crystal; symmetry; system; functional; result
Bi3 Sb3 Y8; C2; -; r²SCAN+rVV10; "n(Sb 5s) per atom summed over filled states 1.5; centre of gravity of the occupied Sb 5s states with respect to the Fermi energy -9.98 eV; n(Sb 5p) per atom summed over filled states 3.8; centre of gravity of the occupied Sb 5p states with respect to the Fermi energy -3.20 eV"
K1 O6 Sr1 Ta1 Ti1; F-43m; -; r2SCAN; cell volume per atom 12.3 Å³ per atom
As1 Ga1 S3 Se1; P1; for T = 300 K; r²SCAN+rVV10; "50% thermal conductivity accumulation frequency 42 cm⁻¹; 90% thermal conductivity accumulation frequency 96 cm⁻¹"
In2 Y3 Zn1; P-3m1; -; r2SCAN; resistivity × MFP, worst axis 26.0 ×10⁻¹⁶ Ω m²